DFT results

Formula	Space group	Functional	Result
VSnSe<sub>4</sub>	C2/m	rev-vdW-DF2	unit cell volume (Z = 2) 276.3 Å³
TaNbCrRu	P4mm	GGA-PBEsol	unit-cell volume (4 atoms) 59.50 Å³
BaAgAs	P6<sub>3</sub>/mmc	SevenNet-l3i5+D3(BJ) (machine-learned potential)	volume of the conventional unit cell (Z = 2) 164.2 Å³; volume per atom 27.37 Å³
Pt<sub>2</sub>Cu<sub>2</sub>AsPS<sub>4</sub>	Cm	MACE-MPA-0 (machine-learned potential)	cell volume V 350.0 Å³; number of atoms in the cell 20
SnSe3	P1	r2SCAN+rVV10	unit cell volume 645.8 Å³; number of atoms in the cell 24
CeMn4Al8	I4/mmm	r²SCAN	unit cell volume (26 atoms) 410.8 Å³
NaTl<sub>2</sub>SbS<sub>4</sub>	Pmn2<sub>1</sub>	r2SCAN+rVV10	volume of the unit cell (Z = 2) 480.2 Å³
SnSi7	R3	r²SCAN	unit-cell volume (hexagonal axes) 474.1 Å³; number of formula units Z 3
Co<sub>2</sub>CuAu<sub>3</sub>In<sub>6</sub>	P2/m	SevenNet-0 (machine-learned potential)	unit cell volume 249.0 Å³; number of atoms in the cell 12
Bi2SSeTe	R3m	PBE+D3(BJ)	unit-cell volume (hexagonal axes, 15 atoms) 429.3 Å³; volume per atom 28.62 Å³
Sc<sub>3</sub>AlO	Cmmm	LDA	unit cell volume (20 atoms) 319.7 Å³
AlIrAgCu	P3m1	GGA-PBEsol	cell volume (4 atoms) 56.67 Å³
RbSrCaO<sub>6</sub>I	R3	GGA-PBEsol	unit-cell volume (hexagonal axes) 481.3 Å³; number of atoms in the cell 30; volume per atom 16.04 Å³
MnNiPtAl	F-43m	WC	cell volume (Z = 4) 210.5 Å³
Ba<sub>4</sub>CaZn	P4/mmm	HSE06	volume of the conventional unit cell (Z = 1) 313.0 Å³
Zn<sub>2</sub>Nb<sub>2</sub>Te<sub>5</sub>	P-3m1	r2SCAN+rVV10	unit cell volume 216.8 Å³; number of formula units Z 1
Lu3ScV4Ge4	P4mm	r²SCAN	volume of the unit cell (Z = 1) 226.3 Å³; volume per atom 18.86 Å³
VW<sub>3</sub>Se<sub>7</sub>Te	P3m1	r2SCAN+D3(BJ)	volume of the conventional unit cell (Z = 1) 252.6 Å³
dicobalt boride (Co<sub>2</sub>B)	I4/mcm	r²SCAN	unit cell volume (12 atoms) 103.2 Å³
YCoGe<sub>2</sub>	Cmcm	GGA-PBEsol	unit cell volume 274.6 Å³; number of formula units Z 4; volume per atom 17.16 Å³
Th<sub>6</sub>Mn<sub>23</sub>	Fm-3m	r²SCAN	volume of the unit cell 2126 Å³; number of atoms in the cell 116; volume per atom 18.33 Å³
B20 manganese monosilicide	P2<sub>1</sub>3	GGA-PBE	unit cell volume (Z = 4) 92.15 Å³; volume per atom 11.52 Å³
BeGaAlSe<sub>4</sub>	I-4	r²SCAN	unit cell volume 313.9 Å³; number of formula units Z 2
DyNiB<sub>4</sub>	Pbam	r²SCAN	unit-cell volume (24 atoms) 229.7 Å³
GeSn<sub>5</sub>N<sub>8</sub>	F-43m	GGA-PBEsol	volume of the conventional unit cell 708.9 Å³; number of atoms in the cell 56
Ba<sub>3</sub>HfO<sub>5</sub>	P4/ncc	r²SCAN	volume of the unit cell (Z = 4) 704.9 Å³
Ba<sub>2</sub>LaAsO<sub>6</sub>	Fm-3m	r²SCAN	volume of the conventional unit cell 594.1 Å³; number of formula units Z 4
rutile hafnium oxide	-	BLYP	cell volume (6 atoms) 78.55 Å³
Tl<sub>2</sub>TeI<sub>2</sub>Br<sub>4</sub>	I4/m	HSEsol	conventional cell volume 621.7 Å³; number of atoms in the cell 18
Eu<sub>4</sub>Bi<sub>2</sub>O	I4/mmm	r2SCAN+rVV10	unit cell volume (14 atoms) 405.2 Å³
MgGa<sub>4</sub>Al	P6/mmm	r²SCAN	unit cell volume (Z = 1) 105.4 Å³
Li<sub>2</sub>CrBr<sub>4</sub>	C2/m	r²SCAN	cell volume V 329.6 Å³; number of atoms in the cell 14; volume per atom 23.54 Å³